rhombohedral VSe2H [R3m], freestanding sheet, 3-layer; HSE06+D3(BJ); surface ionization energy 5.7 eV
tetragonal ordered BaZr0.75Ti0.25O3 [I4mm], (100) surface, Zr3TiO8-terminated, with Ba4O4 beneath, from the bulk band edges; HSE06; surface ionization energy 6.6 eV
wurtzite AlAs, (11-20) surface, 14.0-Å-thick slab; rSCAN; surface ionization energy 5.7 eV; vs lab value: AlAs (F-43m): surface ionisation energy 6 eV
rhombohedral Sr4SnO6 [R-3c], (10-11) surface, Sr-terminated, with O beneath, from the bulk band edges; r2SCAN; surface ionization energy 4.7 eV
rhombohedral YAgSSe [R-3m], (0001) surface, 10.9-Å-thick slab; r2SCAN+D3(BJ); surface ionization energy 6.4 eV
ZrSnS2Se2 [C2/m], sheet, 3 layers; r2SCAN+rVV10; surface ionization energy 6.5 eV
orthorhombic Gd2WO6 [P212121], (001) surface, O-terminated, with O, O and W beneath, from the bulk band edges; r2SCAN; surface ionization energy 7.9 eV
orthorhombic Y2(CO3)2(C2O4)·2H2O [Cmcm], (010) surface, terminated by a half layer of O, with C beneath, from the bulk band edges; r2SCAN+rVV10; surface ionization energy 8.4 eV
trigonal ScSiSe3 [P-31m], (0001) surface; r2SCAN+rVV10; surface ionization energy 6.4 eV
monoclinic MnF3 [C2/c], (10-1) surface, F-terminated, with MnF beneath, from the bulk band edges; r2SCAN+U; surface ionization energy 8.0 eV
VO2F·H2O [P21], (001) surface; r2SCAN+rVV10; surface ionization energy 7.8 eV
Ta2Co2AlSb [I-42d], (110) surface, 10.2 Å film; r2SCAN+rVV10; surface ionization energy 4.4 eV
tetragonal Li7SbSe2 [I4/mmm], (103) surface; r2SCAN; surface ionization energy 2.8 eV
hexagonal ordered In0.5Ga0.5S [P63mc], freestanding sheet, 3-layer; r2SCAN+D3(BJ) (remark: doubtful); surface ionization energy 6.6 eV
Ba3Mo2O2(PO4)4 [P-1], (010) surface, ending in O over O and Ba2O2, from the bulk band edges; r2SCAN+U; surface ionization energy 5.5 eV
tetragonal CsSH [I4/m], (211) surface, H-terminated, with Cs2S2, H and H beneath, from the bulk band edges; HSE06; surface ionization energy 5.0 eV
o-MgB12C2, (101) surface, MgC2-terminated, with 4 B beneath, from the bulk band edges; HSE06; surface ionization energy 4.3 eV
alpha-Cu3V2O8, (001) surface, O-terminated, with O and Cu beneath, from the bulk band edges; HSE06; surface ionization energy 7.8 eV
Hf2PtS3Se3, freestanding sheet; HISS+SOC; ionization energy 6.4 eV